Within PET-MAD-S 1.6+D3(BJ) (machine-learned potential), InS (indium sulfide) (space group C2/m) is found to have a cell volume (8 atoms) of 183.2 Å³ and a volume per atom of 22.90 Å³.
Within HISS, the La-In-Cd compound La2InCd (space group P4/mmm) is found to have a cell volume (Z = 1) of 124.3 Å³ and a volume per atom of 31.08 Å³.